First-principles data

Formula  Space group  Functional  Total spin moment [μB/formula unit]
gadolinium indium sulfide Gd3In5S12  P3m1  r2SCAN  0.00